Calculated properties

- tetragonal PrPdSb2 (P4/nmm, No. 129): r2SCAN+rVV10, harmonic max. phonon freq. (r2SCAN) 176 cm^-1, r2SCAN most negative phonon frequency (0 if no imaginary modes) 0 cm^-1, lowest Γ-point optical phonon frequency (r2SCAN, negative if imaginary) 42 cm^-1, centroid of the Sb-projected phonon DOS calculated with r2SCAN 109 cm^-1, r2SCAN rms vibrational amplitude of Sb per Cartesian direction at 0 K 0.039 angstrom, average force constant of the Sb atoms from the r2SCAN meta-GGA 97 N/m
- half-Heusler YPdSb (F-43m, No. 216): r2SCAN+rVV10, harmonic max. phonon freq. (r2SCAN) 192 cm^-1, r2SCAN most negative phonon frequency (0 if no imaginary modes) 0 cm^-1, lowest Γ-point optical phonon frequency (r2SCAN, negative if imaginary) 146 cm^-1, centroid of the Sb-projected phonon DOS calculated with r2SCAN 129 cm^-1, r2SCAN+vdW rms vibrational amplitude of Sb per Cartesian direction at 298 K 0.072 angstrom